First-principles data

With r²SCAN, static, by perturbation theory, we obtain for monoclinic Cu2SiS3 a largest static nonlinear optical coefficient d for parallel polarisations of 33.27 pm/V and a powder-averaged static SHG coefficient of 21.02 pm/V.